Simulation summary

rhombohedral Ba₅OS₄ in No. 166 by r2SCAN → hole self-trapping energy 0.44 eV, STH level depth 1.23 eV
orthorhombic B₃ON₂F in No. 62 by r2SCAN+rVV10 → hole self-trapping energy 0.07 eV, STH level depth 0.48 eV